DFT results

With r²SCAN, we obtain for La3Y5O12 [No. 1] a calculated least direct gap of 4.12 eV.